DFT results

Q: What does DFT (r2SCAN) give for BaMg9Ga3 [C2/m, monoclinic]?
A: The elastic constant (C46) is 0.8 GPa.

Task: estimate the DFT (r2SCAN) result for ordered MnGa0.5Al0.5 [P4/mmm, tetragonal].
Answer: elastic constant (C11) 189 GPa, elastic constant (C12) 59.8 GPa, elastic constant (C13) 71.3 GPa, elastic constant (C33) 135 GPa, elastic constant (C44) 104 GPa and elastic constant (C66) 88.3 GPa

Task: estimate the r2SCAN+U result for Li3MnO4 (lithium manganate(V)) [Pmn21, orthorhombic].
Answer: elastic constant (C11) 119 GPa, elastic constant (C12) 54.2 GPa, elastic constant (C13) 46.6 GPa, elastic constant (C22) 120 GPa, elastic constant (C23) 44.5 GPa and elastic constant (C33) 107 GPa

Task: estimate the DFT (r2SCAN) result for LaGaN [Cmcm, orthorhombic].
Answer: elastic constant (C11) 126 GPa, elastic constant (C12) 46.0 GPa, elastic constant (C13) 51.0 GPa, elastic constant (C22) 272 GPa, elastic constant (C23) 81.8 GPa and elastic constant (C33) 209 GPa

Task: estimate the r2SCAN+rVV10 result for Ni2MnS6 [C2/m, monoclinic].
Answer: elastic constant (C46) 7.3 GPa

Task: estimate the DFT (r2SCAN) result for SrPdPtSn [R3m, rhombohedral].
Answer: elastic constant (C11) 155 GPa, elastic constant (C12) 74.5 GPa, elastic constant (C13) 29.8 GPa, elastic constant (C33) 81.0 GPa, elastic constant (C44) 17.0 GPa and elastic constant (C14) -1.2 GPa

Task: estimate the DFT (r2SCAN) result for LaRh6Sn3Si [P-6m2, hexagonal].
Answer: elastic constant (C11) 247 GPa, elastic constant (C12) 129 GPa, elastic constant (C13) 130 GPa, elastic constant (C33) 236 GPa and elastic constant (C44) 94.7 GPa

Q: What does r2SCAN+rVV10 give for C14H22Cu3O16S2 [P-1, triclinic]?
A: The elastic constant (C44) is 6.9 GPa, the elastic constant (C55) is 9.9 GPa, the elastic constant (C66) is 9.5 GPa, the elastic constant (C14) is 1.1 GPa, the elastic constant (C15) is 3.4 GPa and the elastic constant (C16) is 1.5 GPa.

Task: estimate the r2SCAN+rVV10 result for Ba2LaInTe4 [P2/m, monoclinic].
Answer: elastic constant (C11) 56.9 GPa, elastic constant (C12) 15.8 GPa, elastic constant (C13) 27.7 GPa, elastic constant (C22) 57.3 GPa, elastic constant (C23) 26.2 GPa and elastic constant (C33) 52.2 GPa

Q: What does r2SCAN+rVV10 give for C21H13CdNO4 [P-1, triclinic]?
A: The elastic constant (C45) is -0.7 GPa, the elastic constant (C46) is -2.9 GPa and the elastic constant (C56) is 6.4 GPa.

Task: estimate the DFT (r2SCAN) result for Mg2VSbO6 [R3, rhombohedral].
Answer: elastic constant (C11) 317 GPa, elastic constant (C12) 137 GPa, elastic constant (C13) 116 GPa, elastic constant (C33) 304 GPa, elastic constant (C44) 84.2 GPa and elastic constant (C14) 5.5 GPa

Task: estimate the DFT (r2SCAN) result for Ba2MgZn2 [C2/c, monoclinic].
Answer: elastic constant (C44) 6.6 GPa, elastic constant (C55) 7.9 GPa, elastic constant (C66) 7.0 GPa, elastic constant (C15) 4.4 GPa, elastic constant (C25) -1.2 GPa and elastic constant (C35) 2.8 GPa

Task: estimate the DFT (r2SCAN) result for MnRu2 [C2/m].
Answer: elastic constant (C46) 4.3 GPa

Q: What does r2SCAN+rVV10 give for CaS2O3·6H2O [P-1, triclinic]?
A: The elastic constant (C24) is -0.8 GPa, the elastic constant (C25) is 1.8 GPa, the elastic constant (C26) is 2.3 GPa, the elastic constant (C34) is 0.2 GPa, the elastic constant (C35) is 6.0 GPa and the elastic constant (C36) is -1.0 GPa.

Task: estimate the DFT (r2SCAN) result for YScZr2 [Amm2, orthorhombic].
Answer: elastic constant (C11) 146 GPa, elastic constant (C12) 25.0 GPa, elastic constant (C13) 36.6 GPa, elastic constant (C22) 137 GPa, elastic constant (C23) 28.9 GPa and elastic constant (C33) 116 GPa

Task: estimate the DFT (r2SCAN) result for YCu4Al8Si [I4/mmm, tetragonal].
Answer: elastic constant (C11) 188 GPa, elastic constant (C12) 65.7 GPa, elastic constant (C13) 67.8 GPa, elastic constant (C33) 195 GPa, elastic constant (C44) 76.2 GPa and elastic constant (C66) 78.8 GPa